formula	symmetry	theory	result
tetragonal YTaO4 (yttrium tantalate)	#119	DFT-PBE	volume of the conventional unit cell (Z = 2) 179.4 Å³
InVC2	R3m	DFT-PBEsol	cell volume V (hexagonal axes, 12 atoms) 163.6 Å³; volume per atom 13.63 Å³
trigonal Sr(IO3)2 (strontium iodate)	#165	r2SCAN+rVV10	volume of the unit cell 307.1 Å³; number of atoms in the cell 18; volume per atom 17.06 Å³
orthorhombic Zn2TiO4 (zinc orthotitanate)	#74	r2SCAN+rVV10	cell volume V (28 atoms) 299.4 Å³
rhombohedral C12H12CrO6	#146	rVV10	unit cell volume (hexagonal axes) 896.7 Å³; number of atoms in the cell 93
hexagonal Ca1 Li1 P1	#194	TPSS	unit cell volume 115.4 Å³; number of formula units Z 2
rhombohedral Al2 Ga1 In1 Se6	#146	DFT-PBE	volume of the conventional unit cell (hexagonal axes, 30 atoms) 682.8 Å³
monoclinic Se8 Ti1 W1 Zr2	#12	rev-vdW-DF2	cell volume V 545.3 Å³; number of formula units Z 2; volume per atom 22.72 Å³
monoclinic P24 Pb1 Si6 Sn5 Zn12	#5	r2SCANh	unit cell volume 1991 Å³; number of atoms in the cell 96
hexagonal Nb5 Sn3 Zn1	#193	DFT (r2SCAN)	unit cell volume (18 atoms) 333.4 Å³
orthorhombic Cs1 Hg1 Np1 Te3	#63	r2SCAN+rVV10	conventional cell volume (24 atoms) 907.7 Å³
rhombohedral AgGaS2 (silver gallium sulfide)	#166	SCAN0	unit-cell volume (hexagonal axes) 240.1 Å³; number of formula units Z 3
orthorhombic Ba2 H5 Ni1	#31	DFT (r2SCAN)	unit cell volume (Z = 2) 245.6 Å³; volume per atom 15.35 Å³
cubic Bi1 La1 Pd1	#216	SCAN	volume of the unit cell (Z = 4) 326.8 Å³; volume per atom 27.23 Å³
Zr2Au3	P4/nmm	DFT (r2SCAN)	conventional cell volume (Z = 2) 192.2 Å³
ScCuSTe	C2/m	DFT-PBEsol	cell volume V (Z = 4) 335.2 Å³; volume per atom 20.95 Å³